Computed values

When Nb₂IrGa [Pmmm] is calculated with DFT (r2SCAN), the 4d-projected local density of states at the Fermi level per eV per niobium atom is 0.71, the 5d-projected local density of states at the Fermi level per eV per iridium atom is 0.32, the 4s-projected local density of states at the Fermi level per eV per gallium atom is 0.055 and the 4p-projected local density of states at the Fermi level per eV per gallium atom is 0.18.
When ordered RbAsSe₁.₅S₀.₅ [P1] is calculated with r2SCAN+rVV10, the number of 4p electrons per rubidium atom in filled states is 6.0, the Rb 4p-band center vs. VBM (occupied states) is -10.48 eV, the number of 4s electrons per arsenic atom in filled states is 1.8, the As 4s-band center vs. VBM (occupied states) is -10.28 eV, the number of 4p electrons per arsenic atom in filled states is 2.9 and the number of 4p electrons per selenium atom in filled states is 4.6.